Calculated properties

[DFT (PBEsol)] Ag2PbSnCl6 (silver lead tin chloride) in No. 146: lowest optical phonon at the zone centre (negative if imaginary) = 36.61 cm⁻¹, mean electronic relative permittivity = 4.698, long-wavelength refractive index (mean over directions) = 2.167, birefringence (extraordinary less ordinary index) = -0.057
[DFT (PBEsol)] LiHfAl2 intermetallic in No. 225: density = 5.79 g/cm³, energy above competing phases = 232 meV/atom, states at Fermi level = 0.66 per eV per atom
[r2SCAN meta-GGA] YTa3O9 in P1: calculated band gap = 3.49 eV
[DFT (PBEsol)] TlHF2 in R-3m, +1% uniaxial strain along [0001], other dimensions held: energy relative to the unstrained cell = 0.219 meV/atom, uniaxial stress, positive in tension = 0.365 GPa
[r2SCAN+U and HSE06] BaCo2F6 in P-31m: electronic permittivity = 2.17, ionic permittivity = 5.27, refractive index = 1.47, birefringence = 0.016, reflectance below the gap = 0.037, electronic polarisability = 9.49 Å³ per formula unit
[r2SCAN meta-GGA] CoAu2In intermetallic in No. 47 (remark: doubtful: it relaxed to a cell whose proportions differ from the given one's by over 8%): magnetic moment = 0.00 μB per atom
[r2SCAN meta-GGA] InHfS2 in R-3m: band centre from the Fermi level (filled shells, S 3p) = -4.34 eV
[r2SCAN meta-GGA] Ni21Sn2P6 (nickel tin phosphide) in No. 225: states at the Fermi level per eV per atom of its element (Ni 3d) = 0.23, states at the Fermi level per eV per atom of its element (Sn 5s) = 0.051, states at the Fermi level per eV per atom of its element (Sn 5p) = 0.30, states at the Fermi level per eV per atom of its element (P 3p) = 0.089